DFT results

ordered CaZr0.5Ti0.5SiO5 (space group #2), silicon vacancy by r2SCAN with HSE06 band edges (remark: further charges may be stable) -> (0/3-) charge transition level above the VBM 2.21 eV, (0/3-) charge transition level below the CBM 2.80 eV, (3-/4-) charge transition level above the VBM 2.54 eV, (3-/4-) charge transition level below the CBM 2.47 eV
Li3Tl3MgBr8 (space group #166) by r2SCAN+rVV10 -> per-atom electron population of the occupied Tl(6s) states 1.9, occupied Tl 6s band centre relative to the VBM -3.90 eV, per-atom electron population of the occupied Tl(6p) states 0.8, per-atom electron population of the occupied Br(4p) states 5.6, occupied Br 4p band centre relative to the VBM -2.04 eV
Ba2YFe3O8 (space group P4/mmm), (103) surface, ending in half a plane of O over O and O, from the bulk band edges by r2SCAN+U -> surface ionization potential 4.7 eV
melt-quenched amorphous Zn0.5Ge0.26Si0.24O1.5 by r2SCAN+rVV10 (remark: a learned potential made the glass) -> harmonic c_V at 500 K 0.652 J/(g K), harmonic c_V at 600 K 0.680 J/(g K)
BaN4 (space group #2) by r2SCAN meta-GGA -> color coordinate L* 78, a* -5, CIELAB b* 23, C*_ab 24
PdNiCuSi (space group #119) by HSE06 hybrid DFT -> volume 12 A^3/atom
Ca2InPN4 (10-1) (space group #4) by r2SCAN meta-GGA -> surface formation energy 0.8 J m⁻²
BaPt2SnAs (space group #11) by r2SCAN meta-GGA -> barium 5d density of states at the Fermi energy per eV per barium atom 0.32, platinum 5d density of states at the Fermi energy per eV per platinum atom 0.27, tin 5s density of states at the Fermi energy per eV per tin atom 0.045, tin 5p density of states at the Fermi energy per eV per tin atom 0.54, arsenic 4s density of states at the Fermi energy per eV per arsenic atom 0.053, arsenic 4p density of states at the Fermi energy per eV per arsenic atom 0.30
Tl2TeO4 (space group #139) by SevenNet-0 (machine-learned potential) (remark: doubtful: it relaxed to a cell whose proportions differ from the given one's by over 8%) -> G_VRH 18.03 GPa, Young's modulus (Voigt–Reuss–Hill average) 43.71 GPa, stiffness matrix element C11 131.1 GPa, stiffness matrix element C12 5.42 GPa, stiffness matrix element C13 7.75 GPa, stiffness matrix element C33 15.98 GPa
LaTaNbIr2 (space group #119) by DFT-LDA (remark: doubtful: it includes the strain energy of another functional's geometry) -> ΔE_f -0.5 eV atom⁻¹
ZrRhNiGa (space group #216) by DFT (PBEsol) -> bulk modulus K 183 GPa
Zn2BeSe2Br2 (space group #115) by a calculation of effective masses (r2SCAN on HSE06's structure, without spin-orbit coupling) -> vertical energy spacing from the valence band edge to the next band below 0.00 eV
C20H14F4N4O2 (space group #2) by r2SCAN+rVV10 -> principal component of the electric field gradient at the oxygen site -14.6 ×10²¹ V/m², asymmetry parameter of the electric field gradient at O 0.29, magnitude of the O quadrupole coupling constant 9.03 MHz, O NQR frequency ν_NQR (highest line) 2.66 MHz
Cu3TiTa3O11 (space group #182) by r2SCAN+U -> ρ_calc 7.69 g/cm^3, energy above the lowest-energy combination of other phases 27 meV/atom
SrRuO4 (space group #141) by r2SCAN shifted to the HSE06 gap -> refractive index extrapolated to infinite wavelength 2.02, ε_∞ 4.08, index of refraction at 589 nm 2.14, zero-frequency electronic birefringence Δn(0) 0.141, birefringence value (Δn) at λ = 589 nm 0.151, photon energy at which the direct absorption coefficient reaches 1 μm⁻¹ 2.67 eV
Ba2ScAuSe6 (space group Fm-3m) by HSE06 hybrid DFT -> calculated VBM–CBM gap 0.0 eV
Mg3Au4Al4 (space group Immm) by r2SCAN meta-GGA -> N(E_F) with SOC 0.30 per eV per atom
Im-3m Na(110) on Fm-3m RbI(100), fit 3 by r2SCAN+rVV10 (remark: this method failed a lab check: work of separation) -> interfacial work of separation 0.148 J m⁻²
TlEuS2 (space group #166) by r2SCAN+rVV10 -> B/G 1.97, speed of sound (longitudinal) 3.38 km/s, shear wave velocity 1.86 km/s, average sound velocity 2.07 km/s, Θ_D 207 K, minimum phonon thermal conductivity 0.44 W m⁻¹ K⁻¹
Sc2S3 (space group C2/c), at 600 K by r2SCAN meta-GGA -> 50% thermal conductivity accumulation frequency at 100 nm grain size 76 cm^-1, 90% thermal conductivity accumulation frequency at 100 nm grain size 209 cm^-1
GdMoO4Cl (space group #12), neutral molybdenum vacancy by r2SCAN meta-GGA -> change in total cell magnetization due to one vacancy 0.00 μB
BaPdPtO6 (space group #149), temperature: 300 K by r2SCAN meta-GGA -> κ_ph 5.9 W m⁻¹ K⁻¹, lattice thermal conductivity κ_l in the absence of isotopic disorder 6.0 W m⁻¹ K⁻¹, lattice thermal conductivity at a grain size of 100 nm 4.6 W m⁻¹ K⁻¹, thermal diffusivity of the lattice 2.8 mm²/s, heat capacity at constant volume (C_v) 2.09 MJ/(m³ K), heat-capacity-weighted anharmonic phonon linewidth as a percentage of frequency 1.1
MgHgO2 (space group C2/c), Hg vacancy, in equilibrium with the phases into which the crystal would decompose by r2SCAN with HSE06 band edges (remark: The perfect crystal gains by a distortion that a defect or a carrier set off in another calculation, so it is probably unstable at 0 K, and these numbers are for the undistorted form) -> E_form at the VBM (q = +2) 0.69 eV, E_form at the VBM (q = +1) 0.67 eV, E_form at the VBM (q = -1) 2.95 eV, E_form at the VBM (q = -2) 4.55 eV
Li5Hf3Ti4Te14 (space group #164) by r2SCAN meta-GGA -> volume 26 A^3/atom
KPb2UBr8 (space group #10) by r2SCAN+U -> DOS effective mass m_d* of the conduction band 1.2 m_0, effective DOS N_c (T = 300 K) 3.2e+19 cm⁻³, spacing of the two lowest conduction bands in the spin channel of the CBM 0.22 eV, spin splitting between the conduction band edges 0.03 eV, density of states effective mass of holes 17 m_0, hole effective density of states (Nv) at 300 K 1.7e+21 cm⁻³
La2Rh3CuSn4 (space group #115) by r2SCAN meta-GGA -> volume-normalised absorption cross-section of a small spherical particle in water over 400–700 nm 24 μm²/μm³, volume-normalised absorption cross-section of a small spherical particle in water over 700–1350 nm 7.5 μm²/μm³
HfSb2 (space group #139) by DFT (PBEsol) -> density of states N(E) averaged over approximately E_F ± 0.2 eV 0.415 states/eV per atom, ⟨v_F⟩ 8.388 10⁵ m/s, free-carrier plasma energy averaged over all directions 6.636 eV, Drude ħω_p (ab-plane component) 6.519 eV, ħω_p,c 6.862 eV, direction-averaged ρλ 11.37 10⁻¹⁶ Ω m²
Mg2V3O8 (space group #186) by HSE06 hybrid DFT -> calculated VBM–CBM gap 2.4 eV
Cu3SbTe4 (space group #121) by MACE-MPA-0 (machine-learned potential) -> bulk modulus K 44 GPa
ScIrIn2 (space group #63) by r2SCAN meta-GGA -> principal component of the electric field gradient at the scandium site 5.82 ×10²¹ V/m², asymmetry parameter of the electric field gradient at Sc 0.60, magnitude of the Sc quadrupole coupling constant 31.0 MHz, Sc NQR frequency ν_NQR (highest line) 6.38 MHz, principal component of the electric field gradient at the indium site -10.4 ×10²¹ V/m², asymmetry parameter of the electric field gradient at In 0.08
CaOs4Si2 (space group #65) by r2SCAN meta-GGA -> unscreened free-carrier plasma energy ħω_p 2.29 eV, minimum unscreened plasma energy over polarizations 1.08 eV, lowest plasmon energy 19.80 eV, fraction of incident sunlight absorbed by an opaque specimen 48 %, VLT (10 nm film) 16 %, width of the hyperbolic frequency range 0.17 eV
BaSr2CaPd (space group P4/mmm) by r2SCAN meta-GGA -> number of electrons outside the atoms per formula unit 0.14